Computed values

trigonal CaMg₂Sb₂ (P-3m1) was studied in r²SCAN+rVV10, where its bulk modulus B equals 45 GPa, its shear elastic modulus equals 30 GPa and its elastic modulus equals 74 GPa.
K2BaP6 (P6/mmm) was studied in r²SCAN+rVV10, where its bulk modulus B equals 20 GPa, its shear elastic modulus equals 14 GPa and its elastic modulus equals 33 GPa.